First-principles data

Calculations on monoclinic Ta2Se3(10-1)/hexagonal CdS(10-10) with r2SCAN+rVV10 (remark: this method failed a lab check: work of separation) yield a W_sep of 0.37 J m-2.

Calculations on monoclinic Pd7Se2(100)/CsCl-type NdCd(111) with r2SCAN+rVV10 yield a W_sep of 3.74 J m-2, a shortest distance across the interface of 2.70 Å and a work function of Pd7Se2 minus that of NdCd of 2.43 eV.

With r2SCAN+rVV10, we obtain for cubic Mo3Si(110)/C40 NbGe2(10-10) a W_sep of 4.65 J m-2, a shortest distance across the interface of 2.52 Å and a work function of Mo3Si minus that of NbGe2 of 0.03 eV.

Calculations on δ-NbN(100)/hexagonal PtSn(10-10) with r2SCAN+rVV10 yield a W_sep of 1.29 J m-2, a shortest distance across the interface of 2.27 Å and a work function of NbN minus that of PtSn of -1.50 eV.

Calculations on Fd-3m Si(110) on R-3m KPrO2(10-14) with r2SCAN+rVV10 yield a W_sep of 0.955 J m-2, a shortest distance across the interface of 1.62 Å and an interfacial dipole energy of 2.31 eV.

With r2SCAN+rVV10, we obtain for CsCl-type NdHg(110)/rock-salt NaI(100) (remark: this method failed a lab check: work of separation) a W_sep of 0.419 J m-2.

Calculations on cubic Rb2SnCl6(100)/sillenite Bi12SiO20(100) with r2SCAN+rVV10 yield a W_sep of 0.33 J m-2, a shortest distance across the interface of 2.81 Å and an interfacial dipole energy of -0.29 eV.

With r2SCAN+rVV10, we obtain for tetragonal CuMnAs(001)/hexagonal Mg(0001) a W_sep of 2.61 J m-2, a shortest distance across the interface of 2.59 Å and a work function of CuMnAs minus that of Mg of 0.861 eV.

Calculations on Pmmn TaNi3(010) on Im-3m V(110) with r2SCAN+rVV10 yield a W_sep of 5.49 J m-2, a shortest distance across the interface of 2.35 Å and a work function of TaNi3 minus that of V of -0.205 eV.

With r2SCAN+rVV10, we obtain for the Pt(001)/KTaO3(110) interface (remark: this method failed a lab check: a work of adhesion's change between two substrates) a W_sep of 1.12 J m-2, a work of adhesion (capped at twice the metal surface energy) of 1.12 J m-2 and a wetting angle of 124 deg.

With r2SCAN+rVV10, we obtain for trigonal CaMg2As2(10-11)/rock-salt LiH(100) a W_sep of 0.461 J m-2, a shortest distance across the interface of 1.98 Å and an interfacial dipole energy of 0.597 eV.

With r2SCAN+rVV10, we obtain for trigonal AgScSe2(10-10)/tetragonal CuInS2(101) a W_sep of 0.638 J m-2, a shortest distance across the interface of 2.51 Å and an interfacial dipole energy of -0.369 eV.